DFT results

crystal & symmetry & method & result & measured \\
\hline
Sr$_{3}$Ti$_{2}$MoO$_{9}$ & C2/m & r²SCAN+U & G 100 GPa; modulus of elasticity in tension 254 GPa; ν 0.27; density 5.39 g cm⁻³; bulk modulus (K) 184 GPa; universal elastic anisotropy index 0.23 & - \\
La2Fe3Si4 & Cmcm & DFT (r2SCAN) & G 65 GPa; modulus of elasticity in tension 159 GPa & - \\
MgMnRh2 & P4/mmm & DFT (r2SCAN) & G 78.8 GPa; modulus of elasticity in tension 202 GPa; ν 0.28; density 8.34 g cm⁻³; bulk modulus (K) 152 GPa; universal elastic anisotropy index 0.51 & - \\
zinc-blende gallium antimonide & - & r²SCAN+rVV10 & G 34.9 GPa; modulus of elasticity in tension 86.7 GPa & shear modulus = 34 GPa (polycrystal, 298 K), Young's modulus = 88 GPa (zincblende, isotropic polycrystal average) \\
Ba$_{3}$CaPt$_{2}$O$_{9}$ & P-3m1 & DFT (r2SCAN) & G 68.6 GPa; modulus of elasticity in tension 176 GPa; ν 0.28; density 7.71 g cm⁻³; bulk modulus (K) 134 GPa; universal elastic anisotropy index 0.05 & - \\
RuPt$_{2}$P$_{6}$ & P-31m & DFT (r2SCAN) & G 74 GPa; modulus of elasticity in tension 195 GPa & - \\
BaScTe$_{2}$ & R-3m & r²SCAN+rVV10 & G 27.4 GPa; modulus of elasticity in tension 69.2 GPa; ν 0.26; density 5.60 g cm⁻³; bulk modulus (K) 48.1 GPa; universal elastic anisotropy index 1.8 & - \\
Rb$_{2}$PtH$_{6}$ & Fm-3m & DFT (r2SCAN) & G 7.7 GPa; modulus of elasticity in tension 19.8 GPa; ν 0.30; density 4.02 g cm⁻³; bulk modulus (K) 16.2 GPa; universal elastic anisotropy index 0.01 & - \\
SrAu$_{4}$ & C2/m & DFT (r2SCAN) & G 17.7 GPa; modulus of elasticity in tension 49.4 GPa; ν 0.40; density 13.1 g cm⁻³; bulk modulus (K) 75.6 GPa; universal elastic anisotropy index 2.2 & - \\
MgMn2WO6 & P21/c & r²SCAN+U & G 79.9 GPa; modulus of elasticity in tension 206 GPa; ν 0.29; density 6.41 g cm⁻³; bulk modulus (K) 159 GPa; universal elastic anisotropy index 0.06 & - \\
BaHg2(AsO4)2 & P-1 & DFT (r2SCAN) & G 19 GPa; modulus of elasticity in tension 50 GPa & - \\
SrAg$_{3}$In & Cm & DFT (r2SCAN) & G 11.2 GPa; modulus of elasticity in tension 31.4 GPa; ν 0.39; density 7.17 g cm⁻³; bulk modulus (K) 43.7 GPa; universal elastic anisotropy index 8.0 & - \\
ZnCoGe$_{2}$O$_{6}$ & P-1 & r²SCAN+U & G 51.8 GPa; modulus of elasticity in tension 134 GPa; ν 0.30; density 5.43 g cm⁻³; bulk modulus (K) 93.7 GPa; universal elastic anisotropy index 1.4 & - \\
Re12Fe17 & I-43m & DFT (r2SCAN) & G 83 GPa; modulus of elasticity in tension 223 GPa & - \\
monoclinic strontium orthosilicate & - & DFT (r2SCAN) & G 50 GPa; modulus of elasticity in tension 126 GPa & - \\
Dy$_{5}$S$_{7}$ & C2/m & DFT (r2SCAN) & G 42.5 GPa; modulus of elasticity in tension 109 GPa; ν 0.29; density 6.32 g cm⁻³; bulk modulus (K) 84.6 GPa; universal elastic anisotropy index 0.41 & density = 6.35 g/cm³ \\